Calculated properties

| compound | space group | method | shear sound speed (polycrystalline) [km/s] | Θ$_D$ (elastic) [K] |
|---|---|---|---|---|
| Cd7S4TeSe2 | Cm | Stillinger-Weber (force field) | 2.528 | 279.1 |
| Nb6IrRh | Pm-3 | PET-OMAD-S (machine-learned potential) | 2.728 | 355.8 |
| Fe$_2$AsPTe$_2$ | P-1 | HSEsol | 3.845 | 495.4 |
| Ga2Al2BP5 | R3m | GGA-PBEsol | 4.055 | 507.1 |